[r2SCAN] Co3FeSe8 (R-3, No. 148): density = 7.13 g/cm³, energy above competing phases = 21 meV/atom, cohesive energy = 3.56 eV/atom, states at Fermi level = 0.31 per eV per atom
[r2SCAN] Rh2VGe (Fm-3m, No. 225): density = 9.81 g/cm³, cohesive energy = 5.30 eV/atom, states at Fermi level = 0.378 per eV per atom
[r2SCAN] YAl2Si2 (P-3m1, No. 164): density = 3.30 g/cm³, energy above competing phases = -12 meV/atom, cohesive energy = 4.54 eV/atom, states at Fermi level = 0.31 per eV per atom
[r2SCAN+U] La2FeAlO6 (R-3): density = 6.55 g/cm³
[PBE+U] orthorhombic calcium ferrate(IV): density = 4.32 g/cm³, states at Fermi level = 0.10 per eV per atom
[r2SCAN] LiScTi2O6 (R3, No. 146): density = 3.84 g/cm³, cohesive energy = 6.53 eV/atom
[r2SCAN] CaAg4Sb2 (R-3m, No. 166): density = 7.60 g/cm³, energy above competing phases = 22 meV/atom, cohesive energy = 2.99 eV/atom, states at Fermi level = 0.14 per eV per atom
[r2SCAN] Nb3As (Pm-3n, No. 223), no spin: density = 8.73 g/cm³, cohesive energy = 5.97 eV/atom, states at Fermi level = 0.36 per eV per atom